Computed values

Crystal & Symmetry & Method & Remark & Result \\
\hline
HgZnCd$_{4}$Te$_{6}$ & P1 & SevenNet-0+D3(BJ) (machine-learned potential) & - & conventional cell volume 403.5 Å³; number of atoms in the cell 12 \\
ordered Mg$_{0.25}$Cd$_{0.75}$MnO$_{2}$ & P3m1 & PBEsol & not the ground state & conventional cell volume 223.8 Å³; number of atoms in the cell 16 \\
SnRu$_{2}$Tm$_{2}$ & P4/mbm & r²SCAN & - & conventional cell volume 203.8 Å³; number of atoms in the cell 10; volume per atom 20.38 Å³ \\
Mo$_{4}$Se$_{5}$STe$_{2}$ & P1 & r2SCAN+D3(BJ) & - & conventional cell volume 257.5 Å³; number of formula units Z 1; volume per atom 21.45 Å³ \\
CoGeH$_{3}$ & Cmcm & LDA & - & conventional cell volume (Z = 4) 160.4 Å³ \\
GaScO$_{3}$ & P6$_{3}$/mmc & PBEsol & - & conventional cell volume (10 atoms) 109.9 Å³ \\
Al$_{2}$Ag$_{3}$Mg & Immm & r²SCAN & - & conventional cell volume (Z = 4) 398.2 Å³ \\
GaP$_{3}$N$_{6}$ & I$\bar{4}$2d & r²SCAN & - & conventional cell volume 426.8 Å³; number of atoms in the cell 40 \\
Ni$_{9}$Pt$_{2}$Co & P4/mmm & EAM (force field) & - & conventional cell volume 135.2 Å³; number of atoms in the cell 12 \\
V$_{2}$WNbO$_{8}$ & P2/m & MACE-MPA-0 (machine-learned potential) & doubtful: it relaxed to a cell whose proportions differ from the given one's by over 8% & conventional cell volume (12 atoms) 139.3 Å³ \\
Be$_{2}$ZnTe$_{3}$ & Imm2 & r2SCAN+rVV10 & - & conventional cell volume 290.0 Å³; number of atoms in the cell 12; volume per atom 24.17 Å³ \\
Zr$_{2}$Si (dizirconium silicide) & I4/mcm & HSE06 & - & conventional cell volume (12 atoms) 231.1 Å³; volume per atom 19.26 Å³ \\
Sr2Ga7Sn & P-4m2 & r²SCAN & - & conventional cell volume 222.9 Å³; number of atoms in the cell 10; volume per atom 22.29 Å³ \\
ScYN$_{2}$ & Cm & PET-OMat-S (machine-learned potential) & - & conventional cell volume (32 atoms) 420.9 Å³; volume per atom 13.15 Å³ \\
NiSr$_{2}$Ge$_{2}$ & C2/m & r²SCAN & - & conventional cell volume (20 atoms) 483.6 Å³ \\
TiCu$_{2}$Li$_{2}$S$_{4}$ & I$\bar{4}$2m & MACE-MPA-0 (machine-learned potential) & - & conventional cell volume (18 atoms) 348.0 Å³ \\
CoTa$_{3}$B$_{5}$ & Amm2 & r²SCAN & - & conventional cell volume (Z = 2) 177.8 Å³ \\
GaY$_{2}$Lu$_{2}$N$_{5}$ & R$\bar{3}$m & SevenNet-l3i5 (machine-learned potential) & - & conventional cell volume (hexagonal axes) 397.1 Å³; number of atoms in the cell 30; volume per atom 13.24 Å³ \\
ordered CdSi$_{0.5}$Ge$_{0.5}$PBi & C2 & AM05 & - & conventional cell volume 433.8 Å³; number of atoms in the cell 16 \\
Cd$_{2}$Ag$_{3}$PO$_{6}$ & C2/m & r²SCAN & - & conventional cell volume (Z = 2) 320.5 Å³ \\
Al$_{5}$Cu$_{3}$Pt$_{2}$ & P4/mmm & r²SCAN & - & conventional cell volume (Z = 1) 136.1 Å³ \\
Li3MoCl6 & P-31c & r2SCAN+U & - & conventional cell volume 410.2 Å³; number of formula units Z 2; volume per atom 20.51 Å³ \\
MoWGe$_{4}$ & Cmme & MACE-MPA-0 (machine-learned potential) & - & conventional cell volume 374.2 Å³; number of formula units Z 4 \\
CrNbTi$_{2}$C$_{3}$ & Cm & PBEsol & - & conventional cell volume (14 atoms) 153.9 Å³; volume per atom 10.99 Å³ \\